With r²SCAN+rVV10 with HSE06 band edges, we obtain for I41md NbP(103) on P63mc CdSe(10-10) (remark: this method failed a lab check: a barrier's change between two metals on one substrate) an n-type Schottky barrier of 0.175 eV and a p-type Schottky barrier of 1.28 eV.
Calculations on a-Y0.7Ge0.3O1.65/GaN with r²SCAN with hybrid band edges (remark: a learned potential made the glass; this method failed a lab check: barrier for electrons) yield an electron tunneling barrier of 1.395 eV.
Calculations on an anti-ThCr2Si2-type Gd2BiO2(001) contact to cubic ZnSe(100), lattice match 2 with r²SCAN+rVV10 with HSE06 band edges (remark: this method failed a lab check: a barrier's change between two metals on one substrate; 4f levels left out) yield an n-type Schottky barrier of 1.17 eV and a p-type Schottky barrier of 1.17 eV.
With r²SCAN+rVV10 with HSE06 band edges, we obtain for a L12 CuAu3(100) contact to cubic Y3Al5O12(100) (remark: this method failed a lab check: a barrier's change between two metals on one substrate) an n-type Schottky barrier of 2.55 eV and a p-type Schottky barrier of 3.69 eV.
Calculations on Pd(001) in contact with SiO2(0001) (quartz type) with r²SCAN+rVV10 with HSE06 band edges yield an n-type Schottky barrier of 2.75 eV. As measured, Pd on SiO2 (amorphous) has a Schottky barrier for electrons of 4.2 eV (film).
With r²SCAN with hybrid band edges, we obtain for a-Al2Hf2O7/GaSb (remark: a learned potential made the glass; this method failed its lab check) an electron tunneling barrier of 2.599 eV and a hole tunneling barrier of 3.527 eV.
Calculations on a bcc Nb(110) contact to antifluorite Na2O(110), lattice match 3 with r²SCAN+rVV10 with HSE06 band edges (remark: this method failed a lab check: a barrier's change between two metals on one substrate) yield an n-type Schottky barrier of 0.0686 eV and a p-type Schottky barrier of 3.52 eV.
Calculations on Ni2Ga3/c-BN(001) with r²SCAN with HSE06 band edges (remark: this method failed its lab check) yield an n-type Schottky barrier of 3.12 eV and a p-type Schottky barrier of 2.66 eV.
Calculations on a bcc Nb(110) contact to rhombohedral MgPdF6(01-12) with r²SCAN+rVV10 with HSE06 band edges (remark: this method failed a lab check: a barrier's change between two metals on one substrate) yield an n-type Schottky barrier of 0.857 eV and a p-type Schottky barrier of 3.38 eV.
Calculations on a cubic TiW(110) [bcc (110)] contact to monoclinic ZrSe3(001) with r²SCAN+rVV10 with HSE06 band edges (remark: this method failed a lab check: a barrier's change between two metals on one substrate) yield an n-type Schottky barrier of 0.03 eV and a p-type Schottky barrier of 0.91 eV.
With r²SCAN with HSE06 band edges, we obtain for WSi2/Si(001), with interfacial Sn (remark: this method failed a lab check: a barrier's change on adding atoms) an n-type Schottky barrier of 0.591 eV and a p-type Schottky barrier of 0.528 eV.
With r²SCAN+rVV10 with HSE06 band edges, we obtain for P4/mbm Ta3B2(100) on F-43m TiPtGe(110) (remark: this method failed a lab check: a barrier's change between two metals on one substrate) an n-type Schottky barrier of 1.11 eV and a p-type Schottky barrier of 0.39 eV.